First-principles data

Calculations on the (101) surface of TaGa [P4/mmm] with DFT (r2SCAN) yield a work function Φ of 4.72 eV.

With hybrid DFT (HSE06), we obtain for a (0001)-oriented surface of trigonal Fe2Al [P-3m1] (slab thickness = 10.2 Å) (remark: doubtful) a work function Φ of 3.92 eV.

Calculations on the (100) surface of SrMgPd [Pnma] (11.3 Å film) with DFT (PBEsol) yield a work function Φ of 3.75 eV.

Calculations on the (10-11) surface of Sn4As3 [R-3m] (ending in As over Sn, Sn, As and Sn) with r2SCAN+rVV10 yield a work function Φ of 4.54 eV.

With DFT (r2SCAN), we obtain for the (001) surface of Ba8IrPt2Au [Cmmm] (ending in half a plane of Ba2Au over Pt) a work function Φ of 2.25 eV.

With DFT (r2SCAN), we obtain for the (100) surface of Co2Si [Pnma] (ending in Co over Co and Si) a work function Φ of 4.43 eV.

Calculations on a (10-11)-oriented surface of TiP-type hafnium phosphide (terminated by Hf over P) with DFT (r2SCAN) yield a work function Φ of 3.41 eV.

With r2SCAN+rVV10, we obtain for a (0001)-oriented surface of rhombohedral Sb16Se3 [R-3m] (terminated by Se over Sb) a work function Φ of 5.11 eV.